Calculated properties

[r2SCAN+rVV10] calcium metaborate (C2, No. 5): unit cell volume (Z = 2) = 150.5 Å³, volume per atom = 10.75 Å³
[vdW-DF2] Ba6Ni5O15 (R32, No. 155): unit cell volume (hexagonal axes) = 1181 Å³, number of atoms in the cell = 78, volume per atom = 15.14 Å³
[r2SCAN] CsNaTlBi (R3m, No. 160): unit cell volume (hexagonal axes) = 496.1 Å³, number of formula units Z = 3
[BEEF-vdW] Ga5N2As2Sb (R3m, No. 160): unit cell volume (hexagonal axes) = 607.1 Å³, number of atoms in the cell = 30
[LAK] sodium chloride: unit cell volume (Z = 4) = 171.3 Å³, volume per atom = 21.41 Å³
[r2SCAN] Ca2IrRhN2 (Pmmm, No. 47): unit cell volume = 97.30 Å³, number of formula units Z = 1
[r2SCAN] VPd8Al2 (C2/m, No. 12): unit cell volume (Z = 2) = 320.8 Å³
[PET-MAD-S 1.6 (machine-learned potential)] Fr2PtF6 (Fm-3m, No. 225): unit cell volume (36 atoms) = 743.8 Å³
[r2SCAN+rVV10] copper oxyselenite (P2_13, No. 198): unit cell volume = 696.6 Å³, number of atoms in the cell = 56, volume per atom = 12.44 Å³
[PBE] fcc cobalt: unit cell volume (4 atoms) = 43.61 Å³
[r2SCAN] radium oxide (F-43m, No. 216): unit cell volume = 228.7 Å³, number of formula units Z = 4
[SevenNet-0+D3(BJ) (machine-learned potential)] H12CuSiN2O6 (P-1, No. 2): unit cell volume (22 atoms) = 146.1 Å³